DFT results

C<sub>2</sub>H<sub>2</sub>F<sub>5</sub>N<sub>3</sub>S [P2<sub>1</sub>/c] by r2SCAN+rVV10 shifted to the HSE06 gap -> refractive index at 589 nm (at 40° from a) 1.56, refractive index at 589 nm (along b) 1.59, refractive index at 589 nm (at 17° from c) 1.66
F<sub>2</sub>KO<sub>2</sub>V [P2<sub>1</sub>/m] by r2SCAN shifted to the HSE06 gap -> refractive index at 589 nm (at 27° from a) 1.68, refractive index at 589 nm (at 43° from c) 1.92, refractive index at 589 nm (along b) 2.14
Cs<sub>4</sub>O<sub>5</sub>Rh [I4] by r2SCAN shifted to the HSE06 gap -> refractive index at 589 nm (across c) 2.69, refractive index at 589 nm (along c) 2.07
Br<sub>8</sub>H<sub>2</sub>KTc [P-1] by r2SCAN+rVV10 shifted to the HSE06 gap -> refractive index at 589 nm (at 29° from c) 2.04, refractive index at 589 nm (at 28° from b) 2.16, refractive index at 589 nm (at 31° from a) 2.69
Bi<sub>3</sub>ScSe<sub>6</sub> [P2<sub>1</sub>/m] by r2SCAN shifted to the HSE06 gap + SOC -> refractive index at 589 nm (along b) 4.21, refractive index at 589 nm (at 37° from c) 4.55, refractive index at 589 nm (at 21° from a) 5.37
O<sub>5</sub>ReSm<sub>2</sub> [P4/n] by r2SCAN shifted to the HSE06 gap -> refractive index at 589 nm (across c) 2.36, refractive index at 589 nm (along c) 2.63
La4Ti5O2S12 [Amm2] by r2SCAN shifted to the HSE06 gap -> refractive index at 589 nm (along a) 2.85, refractive index at 589 nm (along b) 2.75, refractive index at 589 nm (along c) 2.70
AlO<sub>4</sub>Ta [Pnc2] by r2SCAN shifted to the HSE06 gap -> refractive index at 589 nm (along a) 2.11, refractive index at 589 nm (along b) 2.11, refractive index at 589 nm (along c) 2.00
K2CuAuBr6 [I4/mmm] by r2SCAN+rVV10 shifted to the HSE06 gap -> refractive index at 589 nm (across c) 0.88, refractive index at 589 nm (along c) 2.73
Np<sub>2</sub>O<sub>2</sub>Se [P-3m1] by r2SCAN shifted to the HSE06 gap -> refractive index at 589 nm (across c) 3.53, refractive index at 589 nm (along c) 3.39
C10H9NO6Zn [P-1] by r2SCAN+rVV10 shifted to the HSE06 gap -> refractive index at 589 nm (at 30° from c) 1.52, refractive index at 589 nm (at 60° from c) 1.88, refractive index at 589 nm (at 33° from a) 1.90
CuScS2 [C2/m] by r2SCAN shifted to the HSE06 gap -> refractive index at 589 nm (at 6° from c) 3.20, refractive index at 589 nm (along b) 3.28, refractive index at 589 nm (nearly perpendicular to the bc plane) 3.43
Ag<sub>2</sub>O<sub>7</sub>S<sub>2</sub> [C2/m] by r2SCAN shifted to the HSE06 gap -> refractive index at 589 nm (along c) 1.71, refractive index at 589 nm (along b) 1.72, refractive index at 589 nm (perpendicular to the bc plane) 1.72
AuCr(SO4)2 [C2/m] by r2SCAN+U shifted to the HSE06 gap -> refractive index at 589 nm (at 40° from a) 1.77, refractive index at 589 nm (at 6° from b) 1.78, refractive index at 589 nm (at 50° from c) 1.83
Al2Np2O5 [P4/mmm] by r2SCAN shifted to the HSE06 gap -> refractive index at 589 nm (across c) 3.32, refractive index at 589 nm (along c) 2.76
HK<sub>2</sub>SbZn [P2<sub>1</sub>/m] by r2SCAN+rVV10 shifted to the HSE06 gap -> refractive index at 589 nm (nearly perpendicular to the bc plane) 2.54, refractive index at 589 nm (at 5° from c) 2.69, refractive index at 589 nm (along b) 3.56
Cr7(PO4)6 [P-1] by r2SCAN+U shifted to the HSE06 gap -> refractive index at 589 nm (at 41° from a) 1.85, refractive index at 589 nm (at 47° from c) 1.88, refractive index at 589 nm (at 33° from b) 1.90
K4Ho3BiTe8 [R-3m] by r2SCAN+rVV10 shifted to the HSE06 gap -> refractive index at 589 nm (across c) 3.17, refractive index at 589 nm (along c) 2.73
Tb2OS2 [P21/c] by r2SCAN shifted to the HSE06 gap -> refractive index at 589 nm (at 45° from a) 2.42, refractive index at 589 nm (at 35° from c) 2.50, refractive index at 589 nm (along b) 2.50
K2InP2S7 [C2/m] by r2SCAN+rVV10 shifted to the HSE06 gap -> refractive index at 589 nm (at 16° from a) 2.12, refractive index at 589 nm (along b) 2.29, refractive index at 589 nm (at 35° from c) 2.29
N<sub>2</sub>OTi<sub>2</sub> [P1] by r2SCAN shifted to the HSE06 gap -> refractive index at 589 nm (at 25° from c) 3.29, refractive index at 589 nm (at 44° from a) 3.31, refractive index at 589 nm (at 33° from b) 3.35
MoO<sub>8</sub>S<sub>2</sub> [P-1] by r2SCAN+U+rVV10 shifted to the HSE06 gap -> refractive index at 589 nm (at 51° from c) 1.70, refractive index at 589 nm (at 31° from b) 2.06, refractive index at 589 nm (at 7° from a) 3.41
C9H14Cl3HgN [Ama2] by r2SCAN+rVV10 shifted to the HSE06 gap -> refractive index at 589 nm (along a) 1.63, refractive index at 589 nm (along b) 1.84, refractive index at 589 nm (along c) 1.81
In2Sn2S5 [C2/m] by r2SCAN+rVV10 shifted to the HSE06 gap -> refractive index at 589 nm (at 59° from a) 2.75, refractive index at 589 nm (at 30° from c) 3.61, refractive index at 589 nm (along b) 3.69